Simulation summary

Na3O8RuSc3 [R-3m] / r²SCAN / volume of the unit cell (hexagonal axes, Z = 3) 549.9 Å³ / volume per atom 12.22 Å³
RhSbSe5Zr [P63mc] / r2SCAN+rVV10 / volume of the conventional unit cell (Z = 2) 374.1 Å³
GaInPSb [Pmm2] / PBEsol+D3(BJ) / unit-cell volume 207.4 Å³ / number of formula units Z 2
B2K3O6Y [Pnnm] / r²SCAN / unit cell volume (Z = 2) 352.3 Å³ / volume per atom 14.68 Å³
VB (vanadium monoboride) [Pnma] / r²SCAN / cell volume 72.00 Å³ / number of formula units Z 4 / volume per atom 9.000 Å³
InPd [P63/mmc] / r2SCAN+rVV10 / volume of the conventional unit cell (4 atoms) 79.72 Å³ / volume per atom 19.93 Å³
Ir3SrTi2 [P4/mmm] / SevenNet-l3i5 (machine-learned potential) / volume of the conventional unit cell (6 atoms) 106.6 Å³
B2 cobalt aluminide / EAM (force field) / unit cell volume 26.15 Å³ / number of formula units Z 1
SrSiS3 [Pm-3m] / mBEEF / unit cell volume (5 atoms) 100.6 Å³
InLiSe4Zn2 [I-42m] / MACE-MPA-0 (machine-learned potential) / unit cell volume 402.6 Å³ / number of formula units Z 2
B8Hf5In2 [P-6m2] / r²SCAN / volume of the unit cell 376.8 Å³ / number of atoms in the cell 30 / volume per atom 12.56 Å³
FeMnPt [Imm2] / GGA-PBE (remark: not the ground state) / unit cell volume (Z = 2) 84.00 Å³
MoO4W [P-6m2] / PET-MAD-S 1.6+D3(BJ) (machine-learned potential) / unit cell volume 69.61 Å³ / number of formula units Z 1 / volume per atom 11.60 Å³
Ag3S2SbSe2 [C2] / optPBE-vdW / unit cell volume (16 atoms) 416.9 Å³ / volume per atom 26.05 Å³
NiPtSi2 [Pmn21] / GGA-PBEsol / unit-cell volume (8 atoms) 107.4 Å³
Cu2Sr [I41/amd] / GGA-PBEsol / unit cell volume 255.6 Å³ / number of atoms in the cell 12